DFT results

Compound & Space group & Method & Unit cell volume [Å³] & Number of atoms in the cell & Volume per atom [Å³] \\
\hline
tetragonal bismuth oxychloride & P4/nmm, no. 129 & hybrid DFT (HSE06) & 119.2 & 6 & 19.86 \\